First-principles data

When Ni₃Ge₂ (space group Pnma) is calculated with r2SCAN meta-GGA, the volume of the unit cell is 249.8 Å³ and the number of formula units Z is 4.
When CuPb₂P₃ (space group Imm2) is calculated with vdW-DF2, the cell volume V is 334.7 Å³ and the number of formula units Z is 2.
When Ga₄Al₂O₉ (space group C2/m) is calculated with HSE06 hybrid DFT, the unit cell volume is 608.4 Å³ and the number of formula units Z is 4.
When Sn2GeBr6 (space group P-31m) is calculated with vdW-DF3-opt1, the cell volume V is 286.1 Å³ and the number of formula units Z is 1.